Computed values

compound & symmetry & functional & remark & total spin moment [μB/formula unit] \\
\hline
trigonal BaRuSbO6 & P312, No. 149 & PBEsol+SOC & other calculations of this phase find no net moment & 2.91 \\
tetragonal Cs2NiBr5 & I4mm, No. 107 & r2SCAN meta-GGA & - & 1.00 \\